Computed values

- ordered TaZrGe0.5Si0.5 (P4mm), in the unit cell of Ta2V2GeSi: PET-MAD-S 1.6 (machine-learned potential) (remark: without LO-TO splitting) top zone-centre optical mode 490 cm^-1
- Sr4Au3Bi (I4/mmm): r2SCAN imaginary part of the interband dielectric function at 0.5 eV 17, imaginary part of the interband dielectric function at 0.75 eV 8.1, imaginary part of the interband dielectric function at 1 eV 8.2, imaginary part of the interband dielectric function at 1.25 eV 14, imaginary part of the interband dielectric function at 1.5 eV 12, imaginary part of the interband dielectric function at 2 eV 18